| Crystal | Symmetry | Case | Functional | Remark | Result |
|---|---|---|---|---|---|
| Ni3Sn-type Ti₃In | - | substitutional Ge impurity at the Ti site, 1 in every 18 substituted | OFR2 | - | near-Fermi-level density of states (DOS, window half-width ≈ 0.4 eV) 1.194 states/eV per atom |
| ScPd₂Sb | Immm | - | r2SCAN+SOC | - | near-Fermi-level density of states (DOS, window half-width ≈ 0.4 eV) 0.240 states/eV per atom; ΔE (vs. Fm-3m phase) -14.02 meV/atom |
| NiPtGe₄ | P2/m | (1,1) superlattice | DFT-HSE06 | - | near-Fermi-level density of states (DOS, window half-width ≈ 0.4 eV) 0.288 states/eV per atom |
| antiperovskite Sc3InN | Pm-3m | W substituting for In, 1 in 8 | MS-B86bl | - | near-Fermi-level density of states (DOS, window half-width ≈ 0.4 eV) 0.475 states/eV per atom |
| Sc₂HfN₃ | P-3m1 | - | DFT-PBEsol | - | near-Fermi-level density of states (DOS, window half-width ≈ 0.4 eV) 0.174 states/eV per atom |
| HfTi₂PdNi₃P₄ | Pm | P = 2 GPa | DFT-PBEsol | - | near-Fermi-level density of states (DOS, window half-width ≈ 0.4 eV) 0.373 states/eV per atom |
| Ta3RhCo8 | P2/m | - | DFT-r2SCAN | - | near-Fermi-level density of states (DOS, window half-width ≈ 0.4 eV) 0.799 states/eV per atom |
| Cd₂SnHg₃Te₆ | Cm | P = 2 GPa | DFT-PBEsol | - | near-Fermi-level density of states (DOS, window half-width ≈ 0.4 eV) 0.354 states/eV per atom |
| Mn₂Ni₉Sb | P4/mmm | neutral Ni vacancy (site 3 of 4), 48 atoms/cell | DFT-r2SCAN | - | near-Fermi-level density of states (DOS, window half-width ≈ 0.4 eV) 0.640 states/eV per atom; spin polarization near EF -27.10 %; net magnetic moment of the simulation cell (spin only) 45.33 Bohr magnetons; largest atomic spin magnetic moment 3.636 Bohr magnetons |
| Hf3Fe2In | P4/mmm | neutral Hf interstitial, 24-atom cell | DFT-r2SCAN | - | near-Fermi-level density of states (DOS, window half-width ≈ 0.4 eV) 0.650 states/eV per atom; spin polarization near EF 14.42 % |
| Ti4Bi2Sb5As | Amm2 | -2.4% biaxial strain in the (010) plane | DFT-PBEsol | - | near-Fermi-level density of states (DOS, window half-width ≈ 0.4 eV) 0.437 states/eV per atom; ΔE vs. the undeformed cell 16.01 meV/atom; avg. in-plane stress (+ = tension) -5.210 GPa |
| Co₄PtNi₃ | Pmma | - | r2SCAN+rVV10 | - | near-Fermi-level density of states (DOS, window half-width ≈ 0.4 eV) 0.811 states/eV per atom; spin polarization near EF -67.54 %; largest atomic spin magnetic moment 2.061 Bohr magnetons |
| CaZrP2 | R-3m | - | v2-sregTM | - | near-Fermi-level density of states (DOS, window half-width ≈ 0.4 eV) 0.154 states/eV per atom |
| Rh₄Ni | C2/m | - | v2-sregTM | - | near-Fermi-level density of states (DOS, window half-width ≈ 0.4 eV) 1.376 states/eV per atom; spin polarization near EF -7.61 %; largest atomic spin magnetic moment 0.639 Bohr magnetons |
| Ta₂CSb₂ | R-3m | substitutional W impurity at the Ta site, 1 in every 14 substituted | rVV10 | - | near-Fermi-level density of states (DOS, window half-width ≈ 0.4 eV) 0.467 states/eV per atom |
| Ba3Ga2 | P4/mbm | - | HISS | - | near-Fermi-level density of states (DOS, window half-width ≈ 0.4 eV) 0.911 states/eV per atom |
| AlB2-type TiB₂ | P6/mmm | substitutional La impurity at the Ti site, 1 in every 8 substituted | revTPSS | - | near-Fermi-level density of states (DOS, window half-width ≈ 0.4 eV) 0.172 states/eV per atom |
| Nb₃Ti₄Ge₄ | Immm | lattice parameters set to Nb₃Co₄Ge₄ values | N12 | - | near-Fermi-level density of states (DOS, window half-width ≈ 0.4 eV) 0.654 states/eV per atom |
| SnPtSSe3 | P3m1 | neutral H interstitial, 24-atom cell | r2SCAN+rVV10 | - | near-Fermi-level density of states (DOS, window half-width ≈ 0.4 eV) 0.264 states/eV per atom |
| Ba₄GaGe₇ | P-6m2 | - | DFT-PBEsol | - | near-Fermi-level density of states (DOS, window half-width ≈ 0.4 eV) 0.530 states/eV per atom; maximum phonon frequency at Γ (simulation cell) 218.9 cm-1 |
| In6N3PAs2 | P31m | at 4 GPa | DFT-r2SCAN | - | near-Fermi-level density of states (DOS, window half-width ≈ 0.4 eV) 0.122 states/eV per atom |
| TaW₄Ge₂Si₈ | I4/mmm | substitutional Al impurity at the Si site (site 2 of 4), dopant: Al, 12.5% | AM05 | - | near-Fermi-level density of states (DOS, window half-width ≈ 0.4 eV) 0.244 states/eV per atom |
| Ti₃Co₅Al₄ | Pmm2 | - | TASK | doubtful | near-Fermi-level density of states (DOS, window half-width ≈ 0.4 eV) 0.519 states/eV per atom; spin polarization near EF -7.99 %; largest atomic spin magnetic moment 1.286 Bohr magnetons |
| Sn₇Si₂C₃ | P3m1 | P = 2 GPa | DFT-HSE06 | - | near-Fermi-level density of states (DOS, window half-width ≈ 0.4 eV) 0.306 states/eV per atom |
| AuSn₃Sb₂ | I4/mmm | substitutional Mg impurity at the Sn site (next to 4 Au and 2 Sb), 1 in every 15 substituted | DFT-HSE06 | - | near-Fermi-level density of states (DOS, window half-width ≈ 0.4 eV) 0.390 states/eV per atom |
| CoPt4 | I4/mmm | no spin | DFT-PBEsol | - | near-Fermi-level density of states (DOS, window half-width ≈ 0.4 eV) 1.730 states/eV per atom |
| ordered W₀.₇₅Mo₀.₂₅Si₂ | P4/mmm | - | optB88-vdW | - | near-Fermi-level density of states (DOS, window half-width ≈ 0.4 eV) 0.115 states/eV per atom |
| ordered V₃Te₀.₅Se₀.₅ | P3 | - | DFT-HSE06 | - | near-Fermi-level density of states (DOS, window half-width ≈ 0.4 eV) 0.447 states/eV per atom |
| TiNi2SiGe | I4mm | 1 + 1 superlattice | r2SCAN+rVV10 | - | near-Fermi-level density of states (DOS, window half-width ≈ 0.4 eV) 0.686 states/eV per atom |
| Ti₄AgIn₃ | Fmmm | substitutional Al impurity at the In site (next to 4 Ag and 8 Ti), 1 in every 12 substituted | DFT-PBEsol | - | near-Fermi-level density of states (DOS, window half-width ≈ 0.4 eV) 1.025 states/eV per atom |
| CaMgSn | P4/nmm | - | optB86b-vdW | - | near-Fermi-level density of states (DOS, window half-width ≈ 0.4 eV) 0.218 states/eV per atom |
| V₃Ta₂NbC₆ | P-3m1 | - | rSCAN | - | near-Fermi-level density of states (DOS, window half-width ≈ 0.4 eV) 0.418 states/eV per atom |